Computed values

At the GGA-PBEsol level, hexagonal La2O2S [P-3m1] (under 6 GPa pressure) shows a volume change of -4.854 %.
At the GGA-PBEsol level, wurtzite BN (under 10 GPa pressure) shows a volume change of -2.451 %.
According to rVV10, trigonal MgGe2PbO5 [P3m1] (under 1 GPa pressure) has a volume change of -2.647 %.
At the GGA-PBEsol level, hexagonal scandium gold germanide (ScAuGe) [P6_3mc] (under 10 GPa pressure) shows a volume change of -7.274 %.
At the GGA-PBEsol level, zinc oxide (ZnO) (under 8 GPa pressure) shows a volume change of -4.792 %.
At the GGA-PBEsol level, hcp Cd (under 2 GPa pressure) shows a volume change of -2.922 %.
At the rev-vdW-DF2 level, 2H graphite (C) (under 8 GPa pressure) shows a volume change of -10.96 %.
According to GGA-PBEsol, hcp Os (under 6 GPa pressure) has a volume change of -1.333 %.
According to GGA-PBEsol, tetragonal platinum silicide (Pt2Si) [I4/mmm] (under 6 GPa pressure) has a volume change of -2.450 %.
According to GGA-PBEsol, alpha2-Ti3Al (under 4.5 GPa pressure) has a volume change of -3.389 %.
At the GGA-PBEsol level, trigonal scandium gallium nitride (ScGaN2) [P3m1] (under 5 GPa pressure) shows a volume change of -3.000 %.
At the GGA-PBEsol level, rhombohedral gallium aluminum nitride (GaAlN2) [R3m] (under 1.5 GPa pressure) shows a volume change of -0.750 %.
According to GGA-PBEsol, AlB2-type YB2 [P6/mmm] (under 6 GPa pressure) has a volume change of -3.209 %.
According to GGA-PBEsol, tetragonal LaC2 [I4/mmm] (under 12 GPa pressure) has a volume change of -9.322 %.
At the GGA-PBEsol level, B11 ZrAg (under 6 GPa pressure) shows a volume change of -4.360 %.
At the GGA-PBEsol level, hcp Mg [P6_3/mmc] (under 4 GPa pressure) shows a volume change of -8.589 %.
According to GGA-PBEsol, 2H-LiNbS2 [P6_3/mmc] (under 12 GPa pressure) has a volume change of -10.26 %.
At the GGA-PBEsol level, rutile MgF2 [P42/mnm] (at 4 GPa) shows a volume change of -3.715 %.
According to r²SCAN, hexagonal lanthanum gold germanide (LaAuGe) [P6_3mc] (under 0.5 GPa pressure) has a volume change of -0.617 %.
At the GGA-PBEsol level, α-Ta2C (under 9 GPa pressure) shows a volume change of -3.038 %.
At the GGA-PBEsol level, tetragonal sodium zinc antimonide (NaZnSb) [P4/nmm] (under 1 GPa pressure) shows a volume change of -2.794 %.
According to GGA-PBEsol, phase III KNO3 (under 8 GPa pressure) has a volume change of -24.08 %.
At the GGA-PBEsol level, gamma-TiAl [P4/mmm] (under 2 GPa pressure) shows a volume change of -1.591 %.
According to GGA-PBEsol, LiBSiO4 [I-4] (at 5 GPa) has a volume change of -4.565 %.